Calculated properties

CsScO2 in P63/mmc by DFT-r2SCAN -> cell volume V (Z = 2) 129.0 Å³
HfTa2C3 in C2/m by DFT-PBE -> conventional cell volume 279.3 Å³, number of formula units Z 4
Zn3SiGe2P6 in C2 by PET-OMat-S (machine-learned potential) -> unit cell volume (24 atoms) 481.8 Å³, volume per atom 20.07 Å³
nickelphosphide (trinickel phosphide) by PBE+U -> unit cell volume 369.0 Å³, number of formula units Z 8, volume per atom 11.53 Å³